DFT results

compound	symmetry	theory	states at the Fermi level per eV per atom of its element (Ba 5d)	states at the Fermi level per eV per atom of its element (Sc 3d)	states at the Fermi level per eV per atom of its element (Au 5d)
BaScAu	P4/nmm	r²SCAN	1.50	1.26	0.059